{"compound": "orthorhombic GaNi2Ca2C", "space_group": "Immm, no. 71", "method": "r2SCAN meta-GGA", "wavelength (dip in reflectance) [nm]": 450, "reflectance (dip in reflectance) [%]": 42}
{"compound": "hexagonal AlAg2Sr", "space_group": "P63/mmc, no. 194", "method": "r2SCAN meta-GGA", "wavelength (dip in reflectance) [nm]": 620, "reflectance (dip in reflectance) [%]": 58}